Computed values

Task: estimate the PET-OMat-S (machine-learned potential) result for hexagonal In2NiLu6 (P-62m).
Answer: frequency of the lowest Γ-point optical mode (negative values denote imaginary frequencies) 47.67 cm^-1

Task: estimate the LDA result for Ga2SnGeSe2 (R3m).
Answer: frequency of the lowest Γ-point optical mode (negative values denote imaginary frequencies) 44.24 cm^-1

Q: What does PET-MAD-S 1.6 (machine-learned potential) give for Nb4N5 (I4/m) (-1.6% biaxial strain in the (001) plane)?
A: The frequency of the lowest Γ-point optical mode (negative values denote imaginary frequencies) is 136.1 cm^-1.

Q: What does PBEsol give for Ir2CuAl (P4mm)?
A: The frequency of the lowest Γ-point optical mode (negative values denote imaginary frequencies) is 104.4 cm^-1.